{"formula": "In2Sn2Bi", "sg": "Cmcm", "xc": "r2SCAN", "net moment per formula unit [μB]": 0.00}
{"formula": "LaCo2Ga", "sg": "P63/mmc", "xc": "PBEsol", "remark": "another spin order may be lower", "net moment per formula unit [μB]": 0.77}
{"formula": "pyrochlore Lu2V2O7", "xc": "r2SCAN", "net moment per formula unit [μB]": 2.00}
{"formula": "orthorhombic Ca1 O4 V2", "sg": "No. 62", "xc": "r2SCAN+rVV10", "net moment per formula unit [μB]": 0.00}